Task: estimate the optB88-vdW result for WMoS3Se in P3m1.
Answer: unit cell volume 115.2 Å³, number of atoms in the cell 6 and volume per atom 19.20 Å³

Q: What does r2SCAN0 give for Cd<sub>2</sub>Mg<sub>3</sub>ZnO<sub>6</sub> in P1?
A: The unit-cell volume is 154.7 Å³, the number of atoms in the cell is 12 and the volume per atom is 12.90 Å³.

Q: What does r2SCAN-L give for gamma′-Fe4N in Pm-3m?
A: The cell volume (5 atoms) is 54.95 Å³.

Q: What does PBE+D3(BJ) give for In<sub>2</sub>PAs in Cm?
A: The unit cell volume is 432.8 Å³ and the number of formula units Z is 4.

Task: estimate the r2SCAN result for Cu<sub>6</sub>SeS<sub>3</sub> in R3.
Answer: cell volume (hexagonal axes) 465.3 Å³ and number of atoms in the cell 30

Q: What does AM05 give for CsCl-type AgLi in Pm-3m?
A: The unit cell volume (Z = 1) is 30.02 Å³ and the volume per atom is 15.01 Å³.

Q: What does SevenNet-0 (machine-learned potential) give for HfTiN<sub>2</sub>O in I4mm?
A: The unit cell volume is 159.0 Å³ and the number of formula units Z is 2.

Q: What does PBEsol give for BaHgO<sub>2</sub> in R-3m?
A: The unit-cell volume (hexagonal axes) is 280.2 Å³ and the number of atoms in the cell is 12.

Q: What does PBEsol give for KNa<sub>2</sub>Au<sub>3</sub>P<sub>2</sub> in R-3m?
A: The conventional cell volume (hexagonal axes) is 546.1 Å³ and the number of formula units Z is 3.

Task: estimate the HSE06+D3 result for HfZr<sub>3</sub>S<sub>8</sub> in R-3m.
Answer: unit-cell volume (hexagonal axes, 36 atoms) 850.1 Å³ and volume per atom 23.61 Å³

Task: estimate the PBE+D3(BJ) result for SbVC<sub>2</sub> in R3m.
Answer: volume of the unit cell (hexagonal axes, Z = 3) 191.6 Å³

Q: What does vdW-DF2 give for Sb2SSe2 in C2/m?
A: The cell volume V is 297.2 Å³, the number of atoms in the cell is 10 and the volume per atom is 29.72 Å³.

Task: estimate the r2SCAN result for CsNbCl<sub>3</sub> in P6<sub>3</sub>/mmc.
Answer: volume of the unit cell 284.2 Å³ and number of atoms in the cell 10

Task: estimate the PBEsol result for FePdP in P4/nmm.
Answer: cell volume (Z = 2) 74.01 Å³

Task: estimate the MACE-MPA-0+D3(BJ) (machine-learned potential) result for IrIn<sub>6</sub>O<sub>12</sub> in R-3.
Answer: cell volume V (hexagonal axes) 713.1 Å³ and number of formula units Z 3

Q: What does PBEsol give for Al<sub>4</sub>P<sub>2</sub>AsSb in P3m1?
A: The volume of the unit cell (8 atoms) is 184.2 Å³.

Q: What does PBEsol give for Cu<sub>2</sub>Li<sub>2</sub>MoO<sub>4</sub> in C2/m?
A: The unit-cell volume (Z = 2) is 175.8 Å³.

Task: estimate the MACE-MPA-0+D3(BJ) (machine-learned potential) result for LiAuRe<sub>2</sub>O<sub>8</sub> in I-4.
Answer: unit-cell volume (Z = 2) 351.5 Å³

Task: estimate the r2SCAN result for potassium methanoate in Cmcm.
Answer: cell volume V 273.8 Å³ and number of atoms in the cell 20

Task: estimate the r2SCAN result for CsCaAsO<sub>4</sub> in P2<sub>1</sub>/m.
Answer: cell volume V (Z = 2) 260.5 Å³ and volume per atom 18.61 Å³

Q: What does r2SCAN+rVV10 give for Cs2ZrI6 in P-3m1?
A: The unit cell volume (9 atoms) is 386.8 Å³ and the volume per atom is 42.98 Å³.

Q: What does PET-MAD-S 1.6 (machine-learned potential) give for Ag<sub>2</sub>Zn<sub>3</sub>Al in R-3m?
A: The conventional cell volume (hexagonal axes) is 277.0 Å³ and the number of formula units Z is 3.

Task: estimate the PBEsol result for Y<sub>2</sub>ZnSn in P2<sub>1</sub>/m.
Answer: conventional cell volume 198.8 Å³ and number of formula units Z 2

Q: What does SevenNet-l3i5 (machine-learned potential) give for Pd<sub>8</sub>CuAuIn<sub>6</sub> in I4/mmm?
A: The cell volume is 556.0 Å³ and the number of formula units Z is 2.

Q: What does r2SCAN+U+rVV10 give for NiNbF8 in P-1?
A: The unit cell volume is 257.2 Å³, the number of formula units Z is 2 and the volume per atom is 12.86 Å³.

Q: What does PBEsol give for V<sub>2</sub>Re<sub>7</sub> in P-3m1?
A: The conventional cell volume (Z = 1) is 128.1 Å³.

Task: estimate the r2SCAN result for Na<sub>3</sub>LiSr<sub>2</sub>O<sub>4</sub> in Cm.
Answer: cell volume V 290.8 Å³, number of atoms in the cell 20 and volume per atom 14.54 Å³

Q: What does r2SCAN+rVV10 give for germanous oxide in Cmce?
A: The unit cell volume is 233.7 Å³, the number of formula units Z is 8 and the volume per atom is 14.61 Å³.

Task: estimate the r2SCAN result for divanadium trisulfide in R-3c.
Answer: volume of the unit cell (hexagonal axes) 466.9 Å³ and number of formula units Z 6

Q: What does PBE give for Lu<sub>4</sub>O<sub>3</sub>Se<sub>3</sub> in Cm?
A: The conventional cell volume (20 atoms) is 397.7 Å³.

Q: What does PBEsol give for SrNi<sub>2</sub>Si<sub>2</sub> in I4/mmm?
A: The volume of the unit cell is 161.4 Å³, the number of atoms in the cell is 10 and the volume per atom is 16.14 Å³.

Task: estimate the MACE-MPA-0 (machine-learned potential) result for GeZnO<sub>2</sub> in P3m1.
Answer: unit cell volume (12 atoms) 178.7 Å³ and volume per atom 14.89 Å³